[r2SCAN + spin-orbit coupling] Y2MgSe4 (No. 227), hole carriers: highest power factor over relaxation time (300 K) = 7.0 ×10¹⁰ W/(m K² s), highest power factor over relaxation time (600 K) = 18 ×10¹⁰ W/(m K² s), highest power factor over relaxation time (900 K) = 28 ×10¹⁰ W/(m K² s)
[r2SCAN + spin-orbit coupling] AgHg2InS4 (No. 121), hole carriers (remark: The undoped crystal's own electrons and holes change the coefficient by 10 μV/K or more up to 10¹⁹ per cm³ at 600 K and up to 10²⁰ at 900 K, and the second set's often at heavier doping and lower temperature too. Those values, of which some even have their sign reversed, hang on the gap, and on giving electrons and holes the same relaxation time. r2SCAN usually makes a gap too narrow. HSE06 gives these bands a gap of 0.90 eV): highest power factor over relaxation time (300 K) = 12 ×10¹⁰ W/(m K² s), highest power factor over relaxation time (600 K) = 34 ×10¹⁰ W/(m K² s), highest power factor over relaxation time (900 K) = 55 ×10¹⁰ W/(m K² s)
[r2SCAN + spin-orbit coupling] Sr4PdTi3O12 (No. 2), conduction-band electrons (remark: The undoped crystal's own electrons and holes change the coefficient by 10 μV/K or more up to 10¹⁸ per cm³ at 900 K, and the second set's often at heavier doping and lower temperature too. Those values hang on the gap, and on giving electrons and holes the same relaxation time. r2SCAN usually makes a gap too narrow): highest power factor over relaxation time (300 K) = 7.1 ×10¹⁰ W/(m K² s), highest power factor over relaxation time (600 K) = 19 ×10¹⁰ W/(m K² s), highest power factor over relaxation time (900 K) = 33 ×10¹⁰ W/(m K² s)
[r2SCAN + spin-orbit coupling] Na2CaP4O12 (P4/nbm), electrons: highest power factor over relaxation time (300 K) = 3.0 ×10¹⁰ W/(m K² s), highest power factor over relaxation time (600 K) = 8.3 ×10¹⁰ W/(m K² s), highest power factor over relaxation time (900 K) = 16 ×10¹⁰ W/(m K² s)
[r2SCAN + spin-orbit coupling] Mg2Rh5BeB2 (No. 127), hole carriers (remark: The undoped crystal's own electrons and holes change the coefficient by 10 μV/K or more up to 10²¹ per cm³ at 300 K, up to 10²¹ at 600 K and up to 10²¹ at 900 K, and the second set's often at heavier doping and lower temperature too. Those values hang on the overlap, and on giving electrons and holes the same relaxation time. r2SCAN can close a real gap): highest power factor over relaxation time (300 K) = 0.072 ×10¹⁰ W/(m K² s), highest power factor over relaxation time (600 K) = 0.62 ×10¹⁰ W/(m K² s), highest power factor over relaxation time (900 K) = 2.1 ×10¹⁰ W/(m K² s)
[HSE06 + spin-orbit coupling] In3AsSe3 (Cm), electrons: highest power factor over relaxation time (300 K) = 1.4 ×10¹⁰ W/(m K² s), highest power factor over relaxation time (600 K) = 3.7 ×10¹⁰ W/(m K² s), highest power factor over relaxation time (900 K) = 6.7 ×10¹⁰ W/(m K² s)
[HSE06 + spin-orbit coupling] TiGeO4 (No. 65), conduction-band electrons: highest power factor over relaxation time (300 K) = 3.4 ×10¹⁰ W/(m K² s), highest power factor over relaxation time (600 K) = 10 ×10¹⁰ W/(m K² s), highest power factor over relaxation time (900 K) = 22 ×10¹⁰ W/(m K² s)
[HSE06 + spin-orbit coupling] Ca3TeO6 (tricalcium tellurate) (No. 14), conduction-band electrons: highest power factor over relaxation time (300 K) = 3.5 ×10¹⁰ W/(m K² s), highest power factor over relaxation time (600 K) = 14 ×10¹⁰ W/(m K² s), highest power factor over relaxation time (900 K) = 26 ×10¹⁰ W/(m K² s)
[HSE06 + spin-orbit coupling] columbite-type zinc metavanadate, hole carriers: highest power factor over relaxation time (600 K) = 28 ×10¹⁰ W/(m K² s)
[HSE06 + spin-orbit coupling] Mg2CdTeSe2 (Cmc21), electrons: highest power factor over relaxation time (300 K) = 1.7 ×10¹⁰ W/(m K² s), highest power factor over relaxation time (600 K) = 4.7 ×10¹⁰ W/(m K² s), highest power factor over relaxation time (900 K) = 8.4 ×10¹⁰ W/(m K² s)
[r2SCAN + spin-orbit coupling] Ca4MgF10 (I4/m), electrons: highest power factor over relaxation time (300 K) = 3.1 ×10¹⁰ W/(m K² s), highest power factor over relaxation time (600 K) = 8.7 ×10¹⁰ W/(m K² s), highest power factor over relaxation time (900 K) = 15 ×10¹⁰ W/(m K² s)
[r2SCAN + spin-orbit coupling] Sr2SnTe3 (No. 71), conduction-band electrons: highest power factor over relaxation time (300 K) = 24 ×10¹⁰ W/(m K² s), highest power factor over relaxation time (600 K) = 56 ×10¹⁰ W/(m K² s), highest power factor over relaxation time (900 K) = 89 ×10¹⁰ W/(m K² s)